At the r2SCAN meta-GGA level, the Pd-Ga compound Pd3Ga in #194 shows a unit-cell volume of 117.5 Å³ and a number of atoms in the cell of 8.
At the r2SCAN meta-GGA level, CsCl-type ScAg shows a unit-cell volume of 39.91 Å³ and a number of atoms in the cell of 2.
At the r2SCAN meta-GGA level, rock-salt YAs in #225 shows a unit-cell volume (8 atoms) of 197.6 Å³ and a volume per atom of 24.70 Å³.
According to DFT-LDA, 3R-WS2 has a unit-cell volume (hexagonal axes, Z = 3) of 153.4 Å³.
At the PBE+D3(BJ) level, LiInBr2I2 in #10 shows a unit-cell volume of 184.7 Å³, a number of formula units Z of 1 and a volume per atom of 30.78 Å³.
At the rev-vdW-DF2 level, NbBr2F2 in #139 shows a unit-cell volume of 251.0 Å³, a number of formula units Z of 2 and a volume per atom of 25.10 Å³.
At the GGA-PBEsol level, Cs4AcY3Te8 (cesium actinium yttrium telluride) in #12 shows a unit-cell volume (Z = 2) of 1261 Å³.
According to TPSS, the Ti-Zn compound TiZn3 in #194 has a unit-cell volume of 113.7 Å³ and a number of formula units Z of 2.
According to r2SCAN meta-GGA, GdNbO3 (gadolinium niobium oxide) in #4 has a unit-cell volume of 259.8 Å³ and a number of formula units Z of 4.
At the PET-OMAD-S (machine-learned potential) level, InGaAs2 (indium gallium arsenide) in #166 shows a unit-cell volume (hexagonal axes) of 247.0 Å³ and a number of atoms in the cell of 12.
At the r2SCAN meta-GGA level, Ho2ScOs7B2 (holmium scandium osmium boride) in #160 shows a unit-cell volume (hexagonal axes) of 549.4 Å³ and a number of atoms in the cell of 36.
At the GGA-PBE level, beta-ZnP2 in P21/c shows a unit-cell volume (24 atoms) of 483.8 Å³.
At the PET-MAD-S 1.6 (machine-learned potential) level, Ga3AlBSb5 in #160 shows a unit-cell volume (hexagonal axes) of 803.4 Å³, a number of formula units Z of 3 and a volume per atom of 26.78 Å³.
According to vdW-DF-cx, P2O2Se in #139 has a unit-cell volume of 128.4 Å³, a number of atoms in the cell of 10 and a volume per atom of 12.84 Å³.
According to HSE06 hybrid DFT, Sc8P4Se3S in #42 has a unit-cell volume of 1222 Å³ and a number of formula units Z of 4.
According to r2SCAN meta-GGA, NbTaCSi in #25 has a unit-cell volume (Z = 1) of 58.42 Å³.
At the r2SCAN+rVV10 level, MgZnSe2 (magnesium zinc selenide) in #33 shows a unit-cell volume (16 atoms) of 387.8 Å³ and a volume per atom of 24.24 Å³.
According to r2SCAN meta-GGA, CaLa2Cu2O6 (calcium lanthanum copper oxide) in #107 has a unit-cell volume of 288.0 Å³ and a number of atoms in the cell of 22.
According to r2SCAN+rVV10, CrAlS3 (chromium aluminum sulfide) in #36 has a unit-cell volume (20 atoms) of 385.9 Å³.
According to r2SCAN+D4, C4H8N2O2Te in P-1 has a unit-cell volume of 349.0 Å³, a number of formula units Z of 2 and a volume per atom of 10.26 Å³.
At the r2SCAN meta-GGA level, Na3Cu3P2Se4S4 in #1 shows a unit-cell volume of 351.5 Å³ and a number of formula units Z of 1.
At the PET-OMat-S (machine-learned potential) level, ScAlN2 (scandium aluminum nitride) in #59 shows a unit-cell volume of 80.42 Å³ and a number of formula units Z of 2.
At the r2SCAN meta-GGA level, NiCoSe2 (nickel cobalt selenide) in #115 shows a unit-cell volume (Z = 1) of 76.96 Å³ and a volume per atom of 19.24 Å³.
According to GGA-PBEsol, Y2ZrIr3 in P-3m1 has a unit-cell volume of 112.6 Å³ and a number of formula units Z of 1.